DFT results

r²SCAN gives Rh2TiIn (#225) a mean atoms-in-molecules (AIM) charge on Rh of -1.00 e, a mean atoms-in-molecules (AIM) charge on Ti of 1.51 e and a mean atoms-in-molecules (AIM) charge on In of 0.49 e.

r²SCAN gives the (111) surface plane of full-Heusler ScPd2Pb (terminated by half a plane of Pb over Pd) a surface energy σ of 1.2 J m⁻².